According to r²SCAN, TiAl3-type Pd3In in I4/mmm (at 600 K) has a frequency at which the normalised accumulated lattice thermal conductivity for 100 nm crystallites reaches 50% of 94 cm-1 and a frequency at which the normalised accumulated lattice thermal conductivity for 100 nm crystallites reaches 90% of 150 cm-1. At the r2SCAN+rVV10 level, Rh2Se9Cl6 in No. 88 shows a crystallographic density Dx of 4.27 g/cc, a formation energy with respect to competing phases of -8 meV per atom and a cohesive energy per atom of 3.06 eV/atom. According to mBEEF, A15 RhNb3 has a DOS within ~0.2 eV of EF of 0.654 states/eV per atom. At the r²SCAN level, Ni2MnMg3 in No. 227 shows a number of electrons in occupied 3d states per Mn atom of 5.8, a DOS-weighted average of E − EF over occupied Mn 3d states of -2.62 eV, a number of electrons in occupied 3d states per Ni atom of 9.0 and a DOS-weighted average of E − EF over occupied Ni 3d states of -1.90 eV. At the TPSS level, CuLi5O4 in No. 12 (remark: doubtful: it includes the strain energy of another functional's geometry) shows a ΔHf of -1.60 eV/atom. According to r2SCAN+rVV10 shifted to the HSE06 gap, Mg3Rb2Br8 in No. 12 has a long-wavelength index of refraction of 1.71, an electronic dielectric constant of 2.93, a real part of the complex refractive index at 589 nm of 1.74, a long-wavelength Δn of 0.004, a birefringence at a wavelength of 589 nm of 0.004 and a V-number of 38. According to r2SCAN+rVV10 with HSE06 band edges, interstitial S in CsLiHgS2 in Cmme (in the growth that favours it most) has a formation energy at the VBM for charge state +2 of 0.04 eV, a formation energy at the VBM for charge state +1 of 0.38 eV, a formation energy at the VBM for charge state 0 of 0.97 eV, a formation energy at the VBM for charge state -1 of 3.93 eV and a formation energy at the VBM for charge state -2 of 6.51 eV. According to HSE, Sb on Si's site next to interstitial F in diamond cubic Si in Fd-3m has a pairing energy (Fermi energy at the valence band edge, positive if bound) of -0.46 eV, a pairing energy (Fermi energy at mid-gap, positive if bound) of 0.28 eV, a pairing energy (Fermi energy at the conduction band edge, positive if bound) of 0.75 eV and a pairing energy (neutral defects, positive if bound) of 1.43 eV. According to BEEF-vdW, ScAgO2 in No. 12 has a mean atomic volume of 14.4 Å³ per atom. At the GGA-PBEsol level, Ti6Ge2Si in No. 189 shows a ΔHf of -0.72 eV/atom. At the r²SCAN level, Nb on W's site next to interstitial H in 2H-WS2 in P63/mmc shows a pairing energy ((Nb_W-H_i)^× formed from Nb_W′ + H_i^•, positive if bound) of 0.77 eV. At the r2SCAN+U level, Cu3As4O6F6 in No. 197 shows an average net Bader charge per Cu atom of 1.43 e, an average net Bader charge per As atom of 1.93 e, an average net Bader charge per O atom of -1.23 e and an average net Bader charge per F atom of -0.77 e. According to r²SCAN, AlAuSr2 in No. 11 has a volume-normalized absorption cross section of a small nanosphere in water (400–700 nm) of 38 μm²/μm³ and a volume-normalized absorption cross section of a small nanosphere in water (700–1350 nm) of 7.2 μm²/μm³. According to r²SCAN, Fe3Ta2Sc in No. 123 has a net spin moment of 0.00 μB per atom. At the r2SCAN+U shifted to the HSE06 gap level, Y2MgCoO6 in P21/c shows a photon energy hν at the 1 per micron onset of direct absorption of 2.99 eV, a calculated absorption edge offset above Eg of 0.12 eV, a photon energy hν at the 10 per micron onset of direct absorption of 3.19 eV, an optical absorption coefficient for vertical transitions at a wavelength of 589 nm of 0.00 per μm and an ideal solar cell efficiency for a 0.5 μm thick absorber with direct absorption only of 4.7 %. According to r²SCAN, the (101) surface of TiYGe in No. 139 (terminated by half a layer of Ti over Y) has an E_surf of 1.78 J m⁻².